wolframite-type O₄ScTa in P2/c, Re_Sc, 1 of 4 replaced | r2SCAN | lattice constant a 4.796 Å | lattice constant b 5.716 Å | lattice constant c 5.127 Å | mean distance from the doped site to its 6 nearest neighbours 2.073 Å | change in volume per atom -0.122 %
C₁₂H₁₁I₂N₂ORh in P1̄ | r²SCAN+rVV10 | energy of formation -0.12 eV per atom
EuGePt in P2₁3 | r2SCAN | mean Bader charge (Eu) 1.39 e | mean Bader charge (Pt) -1.36 e | mean Bader charge (Ge) -0.03 e
Bi₂GaHf₃Zr₃ in P6̄2m | r2SCAN | volume 22.4 Å³ per atom
AgB₃O₅ in Pna2₁ | r2SCAN | mean electron mass 0.72 electron masses
AsKNiO₄ in R3̄ | r²SCAN+U | energy above hull 0.0 meV/atom | density 3.81 g/cm³
C₄H₁₂Cl₂CuN₂₀ in P4nc | r²SCAN+rVV10 | field gradient Vzz (Cu) -14.4 ×10²¹ V/m² | field gradient's asymmetry (Cu) 0.00 | quadrupole coupling size (Cu) 76.7 MHz | highest NQR line (Cu) 38.3 MHz | field gradient Vzz (C) 1.36 ×10²¹ V/m² | field gradient's asymmetry (C) 0.90
beta-Cu₂O₇V₂ in C2/c | r²SCAN+U | energy of formation -1.79 eV per atom
CdCs₂Se₃ in Cc, (010) slab | r²SCAN+rVV10 | surface ionization energy 3.79 eV
Al₄La₃Si₄ in Immm | r2SCAN | nearest neighbours (Si–Si) 2.40 Å | nearest neighbours (Al–Si) 2.44 Å | nearest neighbours (La–Si) 3.26 Å | nearest neighbours (La–Al) 3.27 Å
K2CuAs in Cmcm | r²SCAN+rVV10 | shear modulus 12.0 GPa | Young's modulus 31.1 GPa | Poisson ratio 0.30 | density 3.32 g/cm³ | hydrostatic bulk modulus 25.1 GPa | universal anisotropy index 2.5
Na₂O₂Pt in Immm | r2SCAN | lattice thermal conductivity along a at 300 K by the Boltzmann equation in r2SCAN 47.49 W/(m K) | lattice thermal conductivity along b at 300 K by the Boltzmann equation in r2SCAN 9.68 W/(m K) | lattice thermal conductivity along c at 300 K by the Boltzmann equation in r2SCAN 6.67 W/(m K) | free path beyond which half of the heat is carried at 300 K by the Boltzmann equation in r2SCAN 49.6 nm | mean lattice thermal conductivity with one isotope of each element at 300 K by the Boltzmann equation in r2SCAN 21.39 W/(m K) | share of the heat-carrying phonons' scattering that is by four-phonon collisions at 300 K by the Boltzmann equation in r2SCAN 12.7 %
Dy2MgGe2 in P4/mbm | r2SCAN | states at the Fermi level per eV per atom of its element (Dy 5d) 0.44 | states at the Fermi level per eV per atom of its element (Ge 4s) 0.003 | states at the Fermi level per eV per atom of its element (Ge 4p) 0.13
CaCu₅In₇ in Imm2 | r2SCAN | interband ε2 (0.5 eV) 88 | interband ε2 (0.75 eV) 66 | interband ε2 (1 eV) 56 | interband ε2 (1.25 eV) 53 | interband ε2 (1.5 eV) 49 | interband ε2 (2 eV) 28
YMgAlSe4 in Imma, Y on Mg's site | DD-RSH-CAM | transition level above valence band (+1/0) 1.73 eV | transition level below conduction band (+1/0) 0.02 eV
matteuccite (NaHSO₄·H₂O) | r2SCAN | elastic constant (C11) 52.6 GPa | elastic constant (C12) 21.0 GPa | elastic constant (C13) 16.5 GPa | elastic constant (C22) 57.2 GPa | elastic constant (C23) 19.3 GPa | elastic constant (C33) 38.8 GPa
Ga₇P₅Sb₂ in R3m | PBEsol | energy of formation -0.26 eV per atom
Fe₂Mo₃NaO₁₂ in P1̄ | HSE06 | theoretical band gap 1.15 eV
ordered Mg₀.₅Hg₀.₅SiAs₁.₅P₀.₅ in P1 | LDA | volume 22.6 Å³ per atom
CoIrSnV in F4̄3m | PBEsol+DMFT | largest lasting moment of a d shell in the paramagnet 1.318 μB | largest instantaneous moment of a d shell 2.167 μB
Ni5SiAs in P4/mmm, +1% uniaxial strain along [001] | LDA | volume 11.2 Å³ per atom
Ag₅Cu₃O₁₆P₄ in C2/c | r²SCAN+U | energy of formation -1.53 eV per atom
WMoO6 in Pm, sheet, 2 layers | r²SCAN+rVV10 | mean distance to the nearest neighbour 1.776 Å | height between the outermost atoms 13.28 Å | mean spacing of the layers 6.971 Å
BaBiO₅V in P1̄, free carriers (electrons) | r²SCAN+SOC | Seebeck coefficient at 900 K (doping 1e+18 per cm³) -770 μV/K | Seebeck coefficient at 900 K (doping 1e+19 per cm³) -572 μV/K | Seebeck coefficient at 900 K (doping 1e+20 per cm³) -373 μV/K | Seebeck coefficient at 900 K (doping 1e+21 per cm³) -172 μV/K
N₈Na₄PaU₃ in R3̄m | r2SCAN | hole mass (in the ab plane) 8.0 m_e | hole mass (along c) 13 m_e
CrNi5 in F-43m | r²SCAN+rVV10 (remark: not the ground state) | net moment 1.15 μB per atom
CuK₆O₈Si₂ in P1̄ | r2SCAN | bulk modulus 42 GPa
GeO₆Te₂ in P2₁/c, Teᵢ | r²SCAN with HSE06 band edges (remark: further charges may be stable) | zero phonon line (electron capture at charge +1) 2.72 eV | relaxation energy (electron capture at charge +1) 0.66 eV | mean phonon energy (electron capture at charge +1) 43 meV | lower bound on the Huang Rhys factor (electron capture at charge +1) 15.2 | classical barrier to nonradiative capture (electron capture at charge +1) 1.63 eV | emission peak if radiative (electron capture at charge +1) 2.07 eV
MgSn₅Te₆ in C2/m, Au_Sn (site 2 of 3), 1 of 15 replaced | HSE06 (remark: doubtful: it includes the strain energy of another functional's geometry) | substitution energy 1.00 eV
Os2B3 in P63/mmc, (10-10) surface, 7.6 Å film | HSE06 | work function 5.27 eV
Ca₂Ga₂O₅ in Ima2, at T = 300 K | r2SCAN | cubic forces at classical thermal displacements percent of harmonic 17 | four phonon percent of heat carrying phonons scattering 8 | tunnelling percent of conductivity 20
NiTi₂V₃ in R3̄m | r2SCAN | states at the Fermi level per eV per atom of its element (Ti 3d) 0.74 | states at the Fermi level per eV per atom of its element (V 3d) 0.94 | states at the Fermi level per eV per atom of its element (Ni 3d) 0.52